DFT results

[PBEsol+DMFT] NiAlP(110) (F-43m, #216), d_slab = 7.7 Å: largest lasting moment of a d shell in the paramagnet = 0.032 μB, largest instantaneous moment of a d shell = 0.954 μB, mass enhancement of the quasiparticles = 1.090
[PBEsol+DMFT] CrPt4Cu3 (I4/mmm, #139): largest lasting moment of a d shell in the paramagnet = 3.066 μB, largest instantaneous moment of a d shell = 3.400 μB
[PBEsol+DMFT] Sc2PdAg (P4/mmm, #123): largest lasting moment of a d shell in the paramagnet = 0.017 μB, largest instantaneous moment of a d shell = 0.746 μB, mass enhancement of the quasiparticles = 1.003
[PBEsol+DMFT] Nb3Zn2In (P4/mmm, #123): largest lasting moment of a d shell in the paramagnet = 0.104 μB, largest instantaneous moment of a d shell = 1.757 μB, mass enhancement of the quasiparticles = 1.119
[PBEsol+DMFT] Mg3Y2Co2 (C2/m, #12), +1.5% isotropic strain within the (010) plane: largest lasting moment of a d shell in the paramagnet = 0.247 μB, largest instantaneous moment of a d shell = 1.421 μB, mass enhancement of the quasiparticles = 1.295
[PBEsol+DMFT] Mg4IrNiIn2 (P-6m2, #187): largest lasting moment of a d shell in the paramagnet = 0.035 μB, largest instantaneous moment of a d shell = 0.903 μB
[PBEsol+DMFT] Fe6GaGe (P-6m2, #187), -3% isotropic strain within the (0001) plane: largest lasting moment of a d shell in the paramagnet = 1.494 μB, largest instantaneous moment of a d shell = 2.190 μB, mass enhancement of the quasiparticles = 3.767
[PBEsol+DMFT] FePtNi2 (P4/mmm): largest lasting moment of a d shell in the paramagnet = 2.649 μB, largest instantaneous moment of a d shell = 2.844 μB
[PBEsol+DMFT] ZrVSi (P-62m, #189): largest lasting moment of a d shell in the paramagnet = 0.893 μB, largest instantaneous moment of a d shell = 2.094 μB, mass enhancement of the quasiparticles = 1.769
[PBEsol+DMFT] SrPbV2O8 (P-3, #147), at the lattice parameters of SrGeV2O8: largest lasting moment of a d shell in the paramagnet = 0.000 μB, largest instantaneous moment of a d shell = 1.479 μB
[PBEsol+DMFT] NiC2N2S2 (C2/m, #12): largest lasting moment of a d shell in the paramagnet = 1.745 μB, largest instantaneous moment of a d shell = 1.831 μB
[PBEsol+DMFT] YPdAuAg (F222, #22): largest lasting moment of a d shell in the paramagnet = 0.016 μB, largest instantaneous moment of a d shell = 0.691 μB, mass enhancement of the quasiparticles = 1.006
[PBEsol+DMFT] Ta12Os3Ru (I4/mmm, #139): largest lasting moment of a d shell in the paramagnet = 0.067 μB, largest instantaneous moment of a d shell = 1.511 μB, mass enhancement of the quasiparticles = 1.016